Formula, Space group, System, Theory, Remark, Result
Mg5CdO6, #12, "N_O defect, site multiplicity 4, Wyckoff letter i, coordinates 0.24, 0, 0.77", r2SCAN with HSE06 band edges, -, "E_ZPL (electron capture, initial charge 0) 2.63 eV; average phonon energy for electron capture in charge state 0 68 meV; emission peak energy for radiative electron capture in charge state 0 1.61 eV"
yttrium orthovanadate, #63, "F_O defect, Wyckoff position 8f (0, 0.26, 0.06)", r2SCAN with HSE06 band edges, further charges may be stable, ZPL energy for hole capture by the 0 charge state 3.48 eV; average phonon energy ⟨ħω⟩ for hole trapping at a defect of charge 0 79 meV; emission peak energy for radiative hole capture in charge state 0 2.33 eV
scheelite-type CaMoO4, I41/a, O vacancy, HSE06 hybrid DFT, further charges may be stable, "E_ZPL (electron capture, initial charge +2) 2.60 eV; relaxation energy for electron capture in charge state +2 1.34 eV; average phonon energy for electron capture in charge state +2 66 meV; lower limit of the Huang-Rhys parameter for electron capture at q = +2 20.4; classical nonradiative multiphonon (NMP) barrier for electron capture in charge state +2 0.29 eV; emission peak energy for radiative electron capture in charge state +2 1.26 eV"
AuOF, #148, S_F defect, r2SCAN with HSE06 band edges, -, ZPL energy for hole capture by the -1 charge state 3.07 eV; Franck-Condon shift dFC for capture of a hole by a center of charge -1 0.14 eV; average phonon energy ⟨ħω⟩ for hole trapping at a defect of charge -1 38 meV; lower bound on the electron–phonon coupling strength (Huang–Rhys S) for hole capture at defect charge -1 3.8; classical activation energy for non-radiative capture of a hole by the defect with charge -1 14.90 eV; emission peak energy for radiative hole capture in charge state -1 2.92 eV
Cu2MgSiSe3S, #8, "V_Se defect, 2a site at (0.64, 0, 0.23)", r2SCAN with HSE06 band edges, -, "E_ZPL (electron capture, initial charge +2) 1.48 eV; relaxation energy for electron capture in charge state +2 0.56 eV; average phonon energy for electron capture in charge state +2 24 meV; lower limit of the Huang-Rhys parameter for electron capture at q = +2 23.0; classical nonradiative multiphonon (NMP) barrier for electron capture in charge state +2 0.38 eV; emission peak energy for radiative electron capture in charge state +2 0.92 eV"
Cu2MgSiSe4, #31, V_Si defect, HSE06 hybrid DFT, further charges may be stable, ZPL energy for hole capture by the -2 charge state 1.18 eV; Franck-Condon shift dFC for capture of a hole by a center of charge -2 0.17 eV; average phonon energy ⟨ħω⟩ for hole trapping at a defect of charge -2 21 meV; lower bound on the electron–phonon coupling strength (Huang–Rhys S) for hole capture at defect charge -2 7.9; classical activation energy for non-radiative capture of a hole by the defect with charge -2 1.51 eV; emission peak energy for radiative hole capture in charge state -2 1.01 eV
topaz-type Al2GeO4F2, -, Sb_Ge defect, r2SCAN with HSE06 band edges, -, ZPL energy for hole capture by the 0 charge state 4.19 eV; Franck-Condon shift dFC for capture of a hole by a center of charge 0 1.24 eV; average phonon energy ⟨ħω⟩ for hole trapping at a defect of charge 0 90 meV; lower bound on the electron–phonon coupling strength (Huang–Rhys S) for hole capture at defect charge 0 13.8; emission peak energy for radiative hole capture in charge state 0 2.95 eV
tetragonal palladium(II) sulfide, -, V_S defect, r2SCAN with HSE06 band edges, further charges may be stable, "ZPL energy for hole capture by the +1 charge state 0.60 eV; Franck-Condon shift dFC for capture of a hole by a center of charge +1 0.03 eV; emission peak energy for radiative hole capture in charge state +1 0.56 eV; spectral width of the emission at T = 300 K (h⁺ capture, initial q = +1) 0.10 eV"
bismuth iodide, #162, Cr_Bi defect, r2SCAN+rVV10 with HSE06 band edges, -, ZPL energy for hole capture by the -1 charge state 1.95 eV; Franck-Condon shift dFC for capture of a hole by a center of charge -1 0.62 eV; average phonon energy ⟨ħω⟩ for hole trapping at a defect of charge -1 10 meV; lower bound on the electron–phonon coupling strength (Huang–Rhys S) for hole capture at defect charge -1 61.8; classical activation energy for non-radiative capture of a hole by the defect with charge -1 0.70 eV; emission peak energy for radiative hole capture in charge state -1 1.32 eV
lanthanum diarsenide, #14, "Si_As defect, Wyck. 4e, frac. coords [0.28, 0.62, 0.45]", r2SCAN+rVV10 with HSE06 band edges, -, "E_ZPL (electron capture, initial charge 0) 0.22 eV; relaxation energy for electron capture in charge state 0 0.17 eV; average phonon energy for electron capture in charge state 0 22 meV; lower limit of the Huang-Rhys parameter for electron capture at q = 0 7.5; classical nonradiative multiphonon (NMP) barrier for electron capture in charge state 0 0.00 eV"
MgSnSb2, I-42d, Sb on Sn's site, r2SCAN+rVV10 with HSE06 band edges, -, ZPL energy for hole capture by the 0 charge state 0.70 eV; Franck-Condon shift dFC for capture of a hole by a center of charge 0 0.11 eV; average phonon energy ⟨ħω⟩ for hole trapping at a defect of charge 0 20 meV; lower bound on the electron–phonon coupling strength (Huang–Rhys S) for hole capture at defect charge 0 5.5; classical activation energy for non-radiative capture of a hole by the defect with charge 0 0.81 eV; emission peak energy for radiative hole capture in charge state 0 0.59 eV
YZn3N3, #194, "Cr_Zn defect, 4f site at (1/3, 2/3, 0.63)", r2SCAN with HSE06 band edges, -, ZPL energy for hole capture by the +1 charge state 0.95 eV; classical activation energy for non-radiative capture of a hole by the defect with charge +1 0.04 eV
monoclinic hafnium dioxide, -, Na_Hf defect, r2SCAN with HSE06 band edges, -, "E_ZPL (electron capture, initial charge -2) 4.05 eV; relaxation energy for electron capture in charge state -2 1.39 eV; average phonon energy for electron capture in charge state -2 58 meV; lower limit of the Huang-Rhys parameter for electron capture at q = -2 24.1; classical nonradiative multiphonon (NMP) barrier for electron capture in charge state -2 1.27 eV; emission peak energy for radiative electron capture in charge state -2 2.66 eV"
Zn3GaAlSe6, R3, Ni on Zn's site, r2SCAN with HSE06 band edges, -, ZPL energy for hole capture by the -1 charge state 1.83 eV; Franck-Condon shift dFC for capture of a hole by a center of charge -1 0.23 eV; average phonon energy ⟨ħω⟩ for hole trapping at a defect of charge -1 24 meV; lower bound on the electron–phonon coupling strength (Huang–Rhys S) for hole capture at defect charge -1 9.4; classical activation energy for non-radiative capture of a hole by the defect with charge -1 2.81 eV; emission peak energy for radiative hole capture in charge state -1 1.60 eV
barium zinc pyrophosphate, #2, Zn_Ba defect, r2SCAN with HSE06 band edges, -, ZPL energy for hole capture by the -1 charge state 4.70 eV; Franck-Condon shift dFC for capture of a hole by a center of charge -1 1.58 eV; average phonon energy ⟨ħω⟩ for hole trapping at a defect of charge -1 54 meV; lower bound on the electron–phonon coupling strength (Huang–Rhys S) for hole capture at defect charge -1 29.2; classical activation energy for non-radiative capture of a hole by the defect with charge -1 1.54 eV; emission peak energy for radiative hole capture in charge state -1 3.12 eV
sphalerite zinc telluride, -, Cr_Zn defect, r2SCAN+rVV10 with HSE06 band edges, further charges may be stable, "ZPL energy for hole capture by the -1 charge state 1.24 eV; Franck-Condon shift dFC for capture of a hole by a center of charge -1 0.12 eV; emission peak energy for radiative hole capture in charge state -1 1.13 eV; spectral width of the emission at T = 300 K (h⁺ capture, initial q = -1) 0.18 eV"
rubidium disulfide, #189, "P_S defect, Wyck. 4h, x/a = 1/3, y/b = 2/3, z/c = 0.18", r2SCAN+rVV10 with HSE06 band edges, -, ZPL energy for hole capture by the -1 charge state 1.81 eV; Franck-Condon shift dFC for capture of a hole by a center of charge -1 0.59 eV; average phonon energy ⟨ħω⟩ for hole trapping at a defect of charge -1 39 meV; lower bound on the electron–phonon coupling strength (Huang–Rhys S) for hole capture at defect charge -1 15.2; classical activation energy for non-radiative capture of a hole by the defect with charge -1 0.63 eV; emission peak energy for radiative hole capture in charge state -1 1.22 eV
ordered Ga0.2Al0.8P, #44, "V_P defect, Wyckoff site 2b, x = 0, y = 0.5, z = 0.75", r2SCAN with HSE06 band edges, further charges may be stable, ZPL energy for hole capture by the -1 charge state 1.61 eV; Franck-Condon shift dFC for capture of a hole by a center of charge -1 0.46 eV; average phonon energy ⟨ħω⟩ for hole trapping at a defect of charge -1 23 meV; lower bound on the electron–phonon coupling strength (Huang–Rhys S) for hole capture at defect charge -1 20.5; classical activation energy for non-radiative capture of a hole by the defect with charge -1 0.71 eV; emission peak energy for radiative hole capture in charge state -1 1.15 eV
In2Ti2O7, #12, Al_Ti defect, r2SCAN with HSE06 band edges, -, "E_ZPL (electron capture, initial charge 0) 3.64 eV; relaxation energy for electron capture in charge state 0 1.10 eV; average phonon energy for electron capture in charge state 0 54 meV; lower limit of the Huang-Rhys parameter for electron capture at q = 0 20.2; classical nonradiative multiphonon (NMP) barrier for electron capture in charge state 0 1.48 eV; emission peak energy for radiative electron capture in charge state 0 2.54 eV"
cubic dysprosium(III) oxide, -, "Ga_Dy defect, 8a site at (0, 0, 0)", r2SCAN with HSE06 band edges, -, ZPL energy for hole capture by the -2 charge state 4.11 eV; Franck-Condon shift dFC for capture of a hole by a center of charge -2 1.33 eV; average phonon energy ⟨ħω⟩ for hole trapping at a defect of charge -2 41 meV; lower bound on the electron–phonon coupling strength (Huang–Rhys S) for hole capture at defect charge -2 32.2; emission peak energy for radiative hole capture in charge state -2 2.78 eV
rhombohedral barium titanium oxide, -, Cr_i defect, DD-RSH-CAM, -, "E_ZPL (electron capture, initial charge +3) 3.14 eV; relaxation energy for electron capture in charge state +3 1.02 eV; average phonon energy for electron capture in charge state +3 80 meV; lower limit of the Huang-Rhys parameter for electron capture at q = +3 12.9; classical nonradiative multiphonon (NMP) barrier for electron capture in charge state +3 1.10 eV; emission peak energy for radiative electron capture in charge state +3 2.12 eV"
KBOF2, #14, "Ba_K defect, Wyck. 4e, frac. coords [0.35, 0.72, 0.85]", r2SCAN with HSE06 band edges, further charges may be stable, "ZPL energy for hole capture by the 0 charge state 6.61 eV; Franck-Condon shift dFC for capture of a hole by a center of charge 0 1.09 eV; average phonon energy ⟨ħω⟩ for hole trapping at a defect of charge 0 67 meV; classical activation energy for non-radiative capture of a hole by the defect with charge 0 7.02 eV; emission peak energy for radiative hole capture in charge state 0 5.52 eV; spectral width of the emission at T = 300 K (h⁺ capture, initial q = 0) 0.68 eV"
BaGe2P2, P42mc, P vacancy, r2SCAN with HSE06 band edges, -, "E_ZPL (electron capture, initial charge +1) 0.70 eV; relaxation energy for electron capture in charge state +1 0.21 eV; average phonon energy for electron capture in charge state +1 20 meV; lower limit of the Huang-Rhys parameter for electron capture at q = +1 10.6; classical nonradiative multiphonon (NMP) barrier for electron capture in charge state +1 0.28 eV; emission peak energy for radiative electron capture in charge state +1 0.49 eV"
Ag3PSe4, #31, "Br_Se defect, 2a site at (0, 0.81, 0.07)", r2SCAN with HSE06 band edges, -, "E_ZPL (electron capture, initial charge 0) 0.71 eV; relaxation energy for electron capture in charge state 0 0.59 eV; average phonon energy for electron capture in charge state 0 21 meV; classical nonradiative multiphonon (NMP) barrier for electron capture in charge state 0 0.01 eV"
Cd3BeTe4, #121, Cd_i defect, r2SCAN+rVV10 with HSE06 band edges, further charges may be stable, "E_ZPL (electron capture, initial charge +2) 1.05 eV; relaxation energy for electron capture in charge state +2 0.72 eV"
Ba2YAlSe5, #2, Y_Al defect, r2SCAN+rVV10 with HSE06 band edges, -, "E_ZPL (electron capture, initial charge +1) 2.18 eV; relaxation energy for electron capture in charge state +1 0.76 eV; average phonon energy for electron capture in charge state +1 19 meV; lower limit of the Huang-Rhys parameter for electron capture at q = +1 41.0; classical nonradiative multiphonon (NMP) barrier for electron capture in charge state +1 0.66 eV; emission peak energy for radiative electron capture in charge state +1 1.41 eV"
Tl3BSe3, #11, "V_Se defect, crystallographic site 4f, (x, y, z) = (0.25, 0.58, 0.17)", r2SCAN+rVV10 with HSE06 band edges, further charges may be stable, ZPL energy for hole capture by the 0 charge state 0.96 eV; Franck-Condon shift dFC for capture of a hole by a center of charge 0 0.89 eV
Mg2NF, #141, Mg_i defect, r2SCAN with HSE06 band edges, further charges may be stable, ZPL energy for hole capture by the 0 charge state 3.23 eV; Franck-Condon shift dFC for capture of a hole by a center of charge 0 0.83 eV; average phonon energy ⟨ħω⟩ for hole trapping at a defect of charge 0 59 meV; lower bound on the electron–phonon coupling strength (Huang–Rhys S) for hole capture at defect charge 0 14.0; classical activation energy for non-radiative capture of a hole by the defect with charge 0 1.74 eV; emission peak energy for radiative hole capture in charge state 0 2.40 eV
yttrium metaborate, #72, Y_i defect, r2SCAN with HSE06 band edges, -, ZPL energy for hole capture by the 0 charge state 5.08 eV; Franck-Condon shift dFC for capture of a hole by a center of charge 0 1.11 eV; average phonon energy ⟨ħω⟩ for hole trapping at a defect of charge 0 69 meV; lower bound on the electron–phonon coupling strength (Huang–Rhys S) for hole capture at defect charge 0 16.1; classical activation energy for non-radiative capture of a hole by the defect with charge 0 3.53 eV; emission peak energy for radiative hole capture in charge state 0 3.97 eV
P2S7, #14, "V_P defect, Wyck. 4e, frac. coords [0.34, 0.71, 0.82]", r2SCAN+rVV10 with HSE06 band edges, "From another starting structure this defect rearranged the whole cell, so a lower form exists, its energies are upper limits, and its levels may be wrong", "ZPL energy for hole capture by the -1 charge state 1.53 eV; Franck-Condon shift dFC for capture of a hole by a center of charge -1 0.52 eV; average phonon energy ⟨ħω⟩ for hole trapping at a defect of charge -1 30 meV; classical activation energy for non-radiative capture of a hole by the defect with charge -1 0.50 eV; emission peak energy for radiative hole capture in charge state -1 1.01 eV; spectral width of the emission at T = 300 K (h⁺ capture, initial q = -1) 0.41 eV"
CdGaON, #29, V_O defect, r2SCAN with HSE06 band edges, further charges may be stable, ZPL energy for hole capture by the 0 charge state 0.87 eV; Franck-Condon shift dFC for capture of a hole by a center of charge 0 0.41 eV; average phonon energy ⟨ħω⟩ for hole trapping at a defect of charge 0 30 meV; lower bound on the electron–phonon coupling strength (Huang–Rhys S) for hole capture at defect charge 0 13.8; classical activation energy for non-radiative capture of a hole by the defect with charge 0 0.13 eV; emission peak energy for radiative hole capture in charge state 0 0.46 eV
TlPt2Se3, #164, N_Se defect, r2SCAN with HSE06 band edges, -, ZPL energy for hole capture by the -1 charge state 0.79 eV; Franck-Condon shift dFC for capture of a hole by a center of charge -1 0.20 eV; average phonon energy ⟨ħω⟩ for hole trapping at a defect of charge -1 42 meV; lower bound on the electron–phonon coupling strength (Huang–Rhys S) for hole capture at defect charge -1 4.8; classical activation energy for non-radiative capture of a hole by the defect with charge -1 0.44 eV; emission peak energy for radiative hole capture in charge state -1 0.59 eV